Sn3Ge4Si3 (R3m) by PET-OMat-S (machine-learned potential) => unit cell volume (hexagonal axes, 30 atoms) 791.2 Å³
cubic lead hafnate by optB88-vdW => cell volume 70.68 Å³, number of atoms in the cell 5
C2H3AuClN (No. 11) by rev-vdW-DF2 => cell volume V 223.5 Å³, number of formula units Z 2
TaNbMn2Cr2 (No. 44) by DFT (r2SCAN) (remark: doubtful) => unit cell volume (12 atoms) 164.6 Å³, volume per atom 13.72 Å³
γ'-MoC (P63/mmc) by DFT-PBE => cell volume (8 atoms) 83.94 Å³
Pt8GaAl2 (No. 71) by DFT (r2SCAN) => cell volume 333.3 Å³, number of formula units Z 2
cubic BZO (No. 221) by SevenNet-l3i5 (machine-learned potential) => conventional cell volume 77.06 Å³, number of formula units Z 1
ZrPtSe4 (P-3m1) by PBE+D3(BJ) => unit-cell volume (6 atoms) 133.5 Å³, volume per atom 22.24 Å³